First-principles data

[HSE06] SrLaTa2O3N3 (space group Pc, No. 7): calculated Eg (direct) = 2.09 eV, calculated Eg (with SOC) = 2.03 eV
[GW (G₀W₀@r²SCAN)] ordered MgTe0.5Se0.5 (space group R3m, No. 160), start: r²SCAN: calculated energy gap = 3.58 eV
[r²SCAN+rVV10] K2MgS2 (space group Ibam): 3p orbital population per K atom (occupied states) = 6.0, occupied K 3p band centre relative to the VBM = -13.03 eV, 3p orbital population per S atom (occupied states) = 5.4, occupied S 3p band centre relative to the VBM = -1.04 eV
[HSE06] (001)-oriented Ca2CrNbO6 surface (space group P21/c, No. 14), 2 O termination above CrNb, from the bulk band edges: surface IP = 6.27 eV